formula; space group; case; functional; remark; result
monoclinic Ga₃PdLa₃; C2/m; -; DFT (r2SCAN); -; "4s orbital population per Ga atom (occupied states) 1.1; occupied Ga 4s band center relative to the Fermi level -6.03 eV; 4p orbital population per Ga atom (occupied states) 2.2; occupied Ga 4p band center relative to the Fermi level -1.60 eV"
Y5Cu4Au; P4/mmm; -; DFT (r2SCAN); -; electronic density of states at the Fermi level N(E_F) 0.53 per eV per atom
monoclinic ZnMgSi₂Sb₂P₂; C2; -; DFT (r2SCAN); -; volume 24.0 Å³ per atom
m-hafnium dioxide; -; Ca–Ta defect pair (Ca_Hf–Ta_Hf); hybrid DFT (HSE06); the host may rearrange around Ca_Hf–Ta_Hf(+1); total magnetic moment in charge state +1 0 μB
orthorhombic Gd₂LiRbS₄; Cmcm; -; DFT (r2SCAN); -; volume 24.6 Å³ per atom
Y2GaSi2; P4/mbm; -; r²SCAN+SOC; -; volume 20.6 Å³ per atom
tetragonal Al₂Ir₂NiFeZr₂; P4̄m2; 193Ir Mössbauer effect; DFT (r2SCAN); -; mean isomer shift δ with respect to metallic iridium 1.16 mm/s
rhombohedral Ta₂BaAs₂O₁₁; R3̄m; +2.4% biaxial strain in the (11-20) plane; G0W0+BSE; -; "binding energy of the lowest zero-momentum exciton 0.645 eV; lowest bright exciton energy 4.541 eV; n(589 nm) with excitonic effects 1.925"
Tl2BaMnCl6; P21/c; -; r²SCAN+U+rVV10; -; "energy above the convex hull 66 meV/atom; mass per unit volume 4.61 g/cm^3; formation energy with SOC -1.756 eV per atom"
Sr4GeN4; P21/c; at 300 K; DFT (r2SCAN); -; "phononic part of the thermal conductivity 1.9 W/m-K; isotope-pure lattice thermal conductivity (LTC) 1.9 W/m-K; phonon thermal conductivity κ_ph in grains of size 100 nm 1.5 W/m-K; thermal diffusivity due to phonons 0.97 mm²/s; isochoric heat capacity Cv 1.93 MJ/(m³ K); specific-heat-weighted anharmonic phonon linewidth in percent of frequency 2.8"
monoclinic RuSi₁₅B₈P₈; C2; (100) face; DFT (r2SCAN); -; VBM depth below vacuum 5.01 eV
orthorhombic HgBeGe₂P₄; Aem2; -; B3LYP; doubtful: it includes the strain energy of another functional's geometry; configurational energy (I4̄ ordering taken as zero) 27.94 meV/atom